r²SCAN predicts that orthorhombic RaHfSe3 (No. 62) has a net magnetic moment of 0.00 μB/formula unit. r²SCAN+rVV10 predicts that hexagonal CsNiSb3 (No. 194) has a magnetic moment per formula unit of 0.00 μB.